Computed values

At the r2SCAN level, Li2Ti2CoIrSi2 (P-4m2) shows a shear elastic modulus of 107 GPa, a Young's modulus (Y) of 267 GPa, a transverse contraction ratio of 0.24, a mass density of 6.97 g/cm³, a bulk modulus B of 172 GPa and a universal anisotropic index of 0.53.